Simulation summary

## Co2Mn3O8 in Pmn21, #31
r2SCAN+U results
other spins edge below the valence band top: 0.13 eV
other spins edge above the conduction band bottom: 0.60 eV

## NaSrFeH6 in F-43m, #216
r2SCAN shifted to the HSE06 gap results
refractive index at long wavelengths: 1.79
electronic permittivity: 3.21
refractive index at 589 nm: 1.82
Abbe number: 34
onset of direct absorption at 1 per μm: 4.29 eV
computed onset above band gap: 0.91 eV

## Sr13Mg2 in P-1, #2
r²SCAN results
log moment slope with log volume: 0.02
hydrostatic bulk modulus: 13.0 GPa

## tetragonal silver gallium disulfide, negative charge carriers (e⁻)
r2SCAN + spin-orbit coupling results
Seebeck coefficient at 600 K (doping 1e+18 per cm³): -369 μV/K
Seebeck coefficient at 600 K (doping 1e+19 per cm³): -183 μV/K
Seebeck coefficient at 600 K (doping 1e+20 per cm³): -59 μV/K

## MgV2O2F6 in P1, #1
r2SCAN+U results
effective density of valence states at 300 K: 2e+21 per cm³
distance to the next valence band of its spin: 0.08 eV
distance to the valence top of the other spin: 2.13 eV

## RuCu3 in P-6m2, #187
r2SCAN+SOC results
computed band gap: 0.0 eV

## diindium trioxide in Pbcn, #60, vacant In site, growth conditions giving the lowest defect formation energy
r2SCAN with HSE06 band edges results
remark: further charges may be stable
formation energy with Fermi level at valence band top (charge +3): 2.67 eV
formation energy with Fermi level at valence band top (charge +2): 2.95 eV
formation energy with Fermi level at valence band top (charge +1): 3.99 eV
formation energy with Fermi level at valence band top (charge 0): 5.65 eV
formation energy with Fermi level at valence band top (charge -1): 7.29 eV

## Hf2VZn in P4/mmm, #123
r2SCAN + spin-orbit coupling results
orbital moments (spins along c, V): -0.130 μB

## CrNiSi in Pnma, #62, dilute-limit P incorporation
r²SCAN results
remark: it replaces Si
heat of solution at saturation: 0.05 eV
change of volume: -1.2 Å³ per solute atom

## Au5AgZn in P4/mmm, #123
GGA-PBEsol results
volume: 17 Å³/atom

## cubic GaMo4S8
r²SCAN results
field gradient Vzz (Ga): 0.63 ×10²¹ V/m²
field gradient's asymmetry (Ga): 0.00
quadrupole coupling size (Ga): 2.59 MHz
highest NQR line (Ga): 1.29 MHz
field gradient Vzz (Mo): 3.20 ×10²¹ V/m²
field gradient's asymmetry (Mo): 0.00

## orthorhombic tungsten(IV) telluride, negative charge carriers (e⁻)
HSE06 + spin-orbit coupling results
Seebeck coefficient at 900 K (doping 1e+18 per cm³): -41 μV/K
Seebeck coefficient at 900 K (doping 1e+19 per cm³): -44 μV/K
Seebeck coefficient at 900 K (doping 1e+20 per cm³): -74 μV/K
Seebeck coefficient at 900 K (doping 1e+21 per cm³): -68 μV/K

## silver(I) tricyanomethanide in Ima2, #46, biaxial ε_∥ = +0.8%, (010) plane
r2SCAN+D3(BJ) results
energy relative to the unstrained cell: 0.405 meV/atom
mean in-plane stress, positive in tension: 0.590 GPa

## Sr2MnTaO6 in I4/mmm, #139
r2SCAN+U results
energy above hull: 7 meV/atom
density: 6.69 g/cm³
formation energy with spin-orbit coupling: -3.085 eV/atom

## Sm3MnAlS7 in P63, #173
r²SCAN results
field gradient Vzz (Mn): -0.29 ×10²¹ V/m²
field gradient's asymmetry (Mn): 0.00
quadrupole coupling size (Mn): 2.35 MHz
highest NQR line (Mn): 0.704 MHz
field gradient Vzz (Al): -0.28 ×10²¹ V/m²
field gradient's asymmetry (Al): 0.00

## BaAu2GaSi in P4/nmm
r²SCAN results
plasma frequency: 4.89 eV
rms Fermi velocity: 6.58 ×10⁵ m/s
resistivity times mean free path: 14.4 ×10⁻¹⁶ Ω m²
lowest plasma frequency: 4.25 eV
highest plasma frequency: 5.18 eV
resistivity times mean free path along best axis: 12.2 ×10⁻¹⁶ Ω m²

## non-crystalline As7Te28Se65 (at.%)
r2SCAN+rVV10 results
remark: a learned potential made the glass; this method failed its lab check; its conductivities tend to be low
Allen-Feldman thermal conductivity (100 K): 0.133 W/(m K)
Allen-Feldman thermal conductivity (150 K): 0.138 W/(m K)
Allen-Feldman thermal conductivity (200 K): 0.140 W/(m K)
Allen-Feldman thermal conductivity (250 K): 0.141 W/(m K)
Allen-Feldman thermal conductivity (400 K): 0.142 W/(m K)
Allen-Feldman thermal conductivity (500 K): 0.143 W/(m K)

## FeNiRh2 in I-4m2, #119
r²SCAN results
resistivity times mean free path along worst axis: 9.59 ×10⁻¹⁶ Ω m²
spin polarisation of current: 8 %

## Na3La2US6 in C2/m, #12
r²SCAN results
field gradient Vzz (La): 4.85 ×10²¹ V/m²
field gradient's asymmetry (La): 0.15
quadrupole coupling size (La): 24.2 MHz
highest NQR line (La): 5.17 MHz

## PtGaSi in P4/nmm, #129
r²SCAN results
density of states within about 0.4 eV of the Fermi level: 0.319 states/eV per atom

## dysprosium ruthenate in Fd-3m, #227
r²SCAN results
remark: may be too low, without LO-TO splitting
highest phonon frequency: 715 cm-1

## PtTe in R-3m, #166, biaxial ε_∥ = +1.6%, (0001) plane
r2SCAN+rVV10 results
density of states within about 0.2 eV of the Fermi level: 0.451 states/eV per atom
mean Fermi velocity: 8.215 10⁵ m/s

## PuIn3 in Pm-3m, #221
LDA results
remark: not the ground state
elastic constant C12: 51.24 GPa
elastic constant C44: 52.67 GPa
largest spin moment on one atom: 5.042 μB
Poisson's ratio (Hill average): 0.251
longitudinal speed of sound in a polycrystal: 3.546 km/s
transverse speed of sound in a polycrystal: 2.046 km/s

## SnPb5SeTe5 in Cm, #8
MS-B86bl results
remark: doubtful
hole mass (harmonic mean over directions): 0.107 m_e